Computed values

monoclinic HgGa4Sb4Te in Cm, temperature: 600, bands: hse06, doping: 19 by Boltzmann transport at a constant relaxation time (r2SCAN's bands fitted to HSE06's, with spin-orbit coupling) -> thermopower at 600 K for 10¹⁹ cm⁻³ hole doping within the constant scattering time approximation 303 uV/K, hole conductivity effective mass at 600 K and a carrier concentration of 10¹⁹ cm⁻³ 0.37 m_e, p-type complexity factor N_v*K* at 600 K and p = 10¹⁹ cm⁻³ 1.7, p-type power factor maximised over carrier concentration at 600 K for a 10 fs scattering time 13.0 μW/(cm K²), (S²σ)_max for hole doping along the highest-PF axis (CRTA, τ = 10 fs, T = 600 K) 15.4 μW/(cm K²), p-type power factor anisotropy at 600 K (best-axis peak over worst-axis value at the same doping) 1.4